Calculated properties

| compound | space group | functional | remark | magnetic moment per formula unit [μB] |
|---|---|---|---|---|
| CoPt3Al4 | No. 229 | r2SCAN+SOC | - | 1.63 |
| La2AcAu3Sb4 | No. 122 | r2SCAN+rVV10 | - | 0.00 |
| MnFe3Pd2Pt2 | No. 99 | r²SCAN | another spin order may be lower | 14.98 |
| KNi2In9 | No. 191 | GGA-PBEsol | - | 0.00 |